Simulation summary

Formula & Symmetry & Case & Theory & Remark & Magnetic moment per atom [μB per atom] & experiment \\
\hline
Fe4AlGe & P3m1 & - & r²SCAN & - & 1.57 & - \\
cubic Ti$_{15}$SiN$_{16}$ & Im$\bar{3}$m, no. 229 & - & r²SCAN & - & 0.00 & - \\
orthorhombic barium cadmium telluride Ba$_{2}$CdTe$_{3}$ & Pnma, no. 62 & - & r²SCAN+rVV10 & - & 0.00 & - \\
monoclinic nickel chromium selenide Ni$_{2}$CrSe$_{6}$ & C2/m, no. 12 & - & r²SCAN+rVV10 & - & 0.29 & - \\
tetragonal intermetallic RuNi$_{2}$Pt$_{2}$Pd & I$\bar{4}$m2, no. 119 & - & GGA-PBEsol & doubtful & 0.13 & - \\
tetragonal yttrium manganese indium carbide Y$_{2}$MnInC & P4/mmm, no. 123 & - & r²SCAN & - & 0.00 & - \\
orthorhombic nickel titanium oxide NiTi$_{2}$O$_{5}$ & Cmcm, no. 63 & (001)-oriented surface, 9.8 Å film & EV93 & - & 0.25 & - \\
Cu3Zn(OH)6Cl2 & R-3m & - & r²SCAN+U & - & 0.00 & - \\
orthorhombic ordered YIn$_{0.75}$Ga$_{0.25}$ & Pmm2, no. 25 & - & r²SCAN & - & 0.11 & - \\
rhombohedral lanthanum nickel vanadium oxide La$_{2}$NiVO$_{6}$ & R$\bar{3}$, no. 148 & - & r²SCAN & - & 0.10 & - \\
rhombohedral intermetallic K$_{2}$AuGa & R3m, no. 160 & - & r²SCAN+rVV10 & - & 0.00 & - \\
monoclinic zirconium vanadium nickel arsenide ZrV$_{2}$Ni$_{4}$As$_{4}$ & Pm, no. 6 & - & r²SCAN & - & 0.00 & - \\
orthorhombic intermetallic Mn$_{2}$Ga & Fmmm, no. 69 & - & optPBE-vdW & - & 1.99 & Mn2Ga (D022, I4/mmm): saturation moment per atom = 0.47 μB \\
cubic intermetallic CrPdNi$_{4}$ & F$\bar{4}$3m, no. 216 & - & HSEsol & not the ground state & 1.18 & - \\
cubic intermetallic VFeCoGa & F$\bar{4}$3m, no. 216 & - & optB88-vdW+SOC & - & 0.25 & - \\
hexagonal intermetallic Mo$_{2}$MnFe$_{3}$ & P6$_{3}$/mmc, no. 194 & - & r²SCAN & - & 0.57 & - \\
Ti8GeSi7 & P-1 & - & r²SCAN & - & 0.00 & - \\
LiFeInF6 & P42nm & - & r²SCAN+U & - & 0.00 & - \\
TiFe2Ga & Fm-3m & (110) surface, 8.1 Å film & r²SCAN & - & 0.83 & - \\
CoTiO3 & R-3 & - & r²SCAN+U & - & 0.00 & - \\
V6AuAl & Pm-3 & - & r²SCAN & - & 0.00 & - \\
Mn2IrPd2Be & Pm & - & r²SCAN & - & 0.04 & - \\
cubic lanthanum uranium oxide La$_{2}$U$_{2}$O$_{7}$ & Fd$\bar{3}$m, no. 227 & - & r²SCAN+U & - & 0.36 & - \\
Ni2Al2Se5 & P-3m1 & - & r²SCAN+rVV10 & - & 0.00 & - \\
rhombohedral rubidium sodium plutonium iodide RbNa$_{2}$PuI$_{6}$ & R3, no. 146 & - & r²SCAN+U & - & 0.50 & - \\
zinc-blende ZnSe & F-43m & - & HSE & - & 0.00 & - \\
monoclinic iron tantalum oxide FeTa$_{2}$O$_{6}$ & P2, no. 3 & - & r²SCAN+U & - & 0.00 & - \\
trigonal InSi$_{2}$Sb & P$\bar{3}$m1, no. 164 & - & r²SCAN+rVV10 & - & 0.00 & - \\
orthorhombic chromium silicide Cr$_{2}$Si & Cmcm, no. 63 & - & r²SCAN & - & 0.00 & - \\
tetragonal intermetallic Ni$_{9}$RuAl$_{2}$ & P4/mmm, no. 123 & - & r²SCAN & - & 0.49 & - \\
triclinic SrZn(OH)$_{4}$·H$_{2}$O & P$\bar{1}$, no. 2 & - & r²SCAN+rVV10 & - & 0.00 & - \\
monoclinic lithium yttrium ruthenium oxide LiY$_{2}$RuO$_{6}$ & C2/m, no. 12 & at 5 GPa & r²SCAN & - & 0.30 & - \\